Calculated properties

According to SevenNet-l3i5+D3(BJ) (machine-learned potential), In5P2As3 [R3m] has a unit cell volume (hexagonal axes) of 820.8 Å³ and a number of formula units Z of 3.